DFT results

DFT-PBE gives Ce3Ga5 (Cmcm) a unit cell volume (32 atoms) of 725.1 Å³ and a volume per atom of 22.66 Å³.